Computed values

formula	symmetry	system	functional	remark	result
monoclinic ZrO2	P21/c	Ca on Zr's site next to Sc on Zr's site	HSE06	the host may rearrange around Ca_Zr–Sc_Zr(0); the host may rearrange around Ca_Zr–Sc_Zr(-1)	transition level above valence band (0/-1) 1.00 eV; transition level below conduction band (0/-1) 4.21 eV
LaAg3P2S8	C2/c	Mg on La's site	r2SCAN with HSE06 band edges	-	transition level above valence band (0/-1) 0.74 eV; transition level below conduction band (0/-1) 2.30 eV
ULi4O5	#87	F(O), 8h site at (0.09, 0.71, 0)	r2SCAN with HSE06 band edges	-	transition level above valence band (+1/0) 2.54 eV; transition level below conduction band (+1/0) 1.50 eV
melilite-type MgBa2Ge2O7	-	Ni(Mg)	r2SCAN with HSE06 band edges	-	transition level above valence band (+2/+1) 0.31 eV; transition level below conduction band (+2/+1) 5.21 eV; transition level above valence band (+1/0) 2.27 eV; transition level below conduction band (+1/0) 3.25 eV; transition level above valence band (0/-1) 5.22 eV; transition level below conduction band (0/-1) 0.29 eV